First-principles data

formula & method & n-type Schottky barrier height [eV] \\
\hline
boron oxide (01−11)–nickel(111) interface & r²SCAN+rVV10 with HSE06 band edges & 3.50 \\